Calculated properties

## Ca2Ag5Al4 in Fmmm
DFT-r2SCAN results
V$_{zz}$(Ca): 1.84 ×10²¹ V/m²
quadrupole asymmetry parameter for calcium: 0.02
abs(C$_Q$) for Ca: 1.82 MHz
Ca NQR frequency ν$_{NQR}$ (highest line): 0.390 MHz
V$_{zz}$(Al): -2.33 ×10²¹ V/m²
quadrupole asymmetry parameter for aluminum: 0.26

## VW3Mo4 in Pmmm
DFT-r2SCAN results
V$_{zz}$(V): -0.15 ×10²¹ V/m²
quadrupole asymmetry parameter for vanadium: 0.35
abs(C$_Q$) for V: 0.187 MHz
V NQR frequency ν$_{NQR}$ (highest line): 0.040 MHz

## FeGeSc$_2$Si in C2/m
DFT-r2SCAN results
V$_{zz}$(Fe): 3.62 ×10²¹ V/m²
quadrupole asymmetry parameter for iron: 0.66
V$_{zz}$(Ge): 8.63 ×10²¹ V/m²
quadrupole asymmetry parameter for germanium: 0.83
abs(C$_Q$) for Ge: 40.9 MHz
Ge NQR frequency ν$_{NQR}$ (highest line): 6.42 MHz

## CsSrCuI4 in P21/m
r2SCAN+rVV10 results
V$_{zz}$(Cs): -3.95 ×10²¹ V/m²
quadrupole asymmetry parameter for cesium: 0.27
abs(C$_Q$) for Cs: 0.327 MHz
Cs NQR frequency ν$_{NQR}$ (highest line): 0.070 MHz
V$_{zz}$(Sr): -3.94 ×10²¹ V/m²
quadrupole asymmetry parameter for strontium: 0.75

## Hf-Zr-Sn compound Hf$_3$Zr$_3$Sn$_2$ in Pmmm
DFT-r2SCAN results
V$_{zz}$(Sn): -1.17 ×10²¹ V/m²
quadrupole asymmetry parameter for tin: 0.93

## lanthanum nickel nitride LaNiN in P4$_2$/mmc
DFT-r2SCAN results
V$_{zz}$(La): -13.0 ×10²¹ V/m²
quadrupole asymmetry parameter for lanthanum: 0.00
abs(C$_Q$) for La: 64.8 MHz
La NQR frequency ν$_{NQR}$ (highest line): 13.9 MHz
V$_{zz}$(Ni): -4.95 ×10²¹ V/m²
quadrupole asymmetry parameter for nickel: 0.29

## Y3ScTe4 in Cmmm
r2SCAN+rVV10 results
V$_{zz}$(Sc): -0.03 ×10²¹ V/m²

## barium nickel arsenide BaNi$_5$As$_2$ in Immm
DFT-r2SCAN results
V$_{zz}$(Ba): -6.40 ×10²¹ V/m²
quadrupole asymmetry parameter for barium: 0.36
abs(C$_Q$) for Ba: 36.5 MHz
Ba NQR frequency ν$_{NQR}$ (highest line): 18.6 MHz
V$_{zz}$(As): -6.72 ×10²¹ V/m²
quadrupole asymmetry parameter for arsenic: 0.61

## Hf-Ni-Al compound HfNiAl$_3$ in Pnma
DFT-r2SCAN results
V$_{zz}$(Hf): 10.9 ×10²¹ V/m²
quadrupole asymmetry parameter for hafnium: 0.07
abs(C$_Q$) for Hf: 889 MHz
Hf NQR frequency ν$_{NQR}$ (highest line): 190 MHz
V$_{zz}$(Ni): 2.87 ×10²¹ V/m²
quadrupole asymmetry parameter for nickel: 0.31

## CdSnF6 in R-3
DFT-r2SCAN results
V$_{zz}$(Cd): -1.85 ×10²¹ V/m²
quadrupole asymmetry parameter for cadmium: 0.00
V$_{zz}$(Sn): -1.27 ×10²¹ V/m²
quadrupole asymmetry parameter for tin: 0.00
V$_{zz}$(F): 13.0 ×10²¹ V/m²
quadrupole asymmetry parameter for fluorine: 0.22

## V-Pd-Sn compound VPd$_{15}$Sn$_4$ in P4/mmm
DFT-r2SCAN results
V$_{zz}$(V): -2.24 ×10²¹ V/m²
quadrupole asymmetry parameter for vanadium: 0.00
abs(C$_Q$) for V: 2.81 MHz
V NQR frequency ν$_{NQR}$ (highest line): 0.603 MHz

## C$_{14}$H$_{14}$MnN$_2$O$_5$S$_2$ in C2/c
r2SCAN+rVV10 results
V$_{zz}$(N): -7.21 ×10²¹ V/m²
quadrupole asymmetry parameter for nitrogen: 0.07
abs(C$_Q$) for N: 3.57 MHz
N NQR frequency ν$_{NQR}$ (highest line): 2.74 MHz
V$_{zz}$(Mn): -2.58 ×10²¹ V/m²
quadrupole asymmetry parameter for manganese: 0.10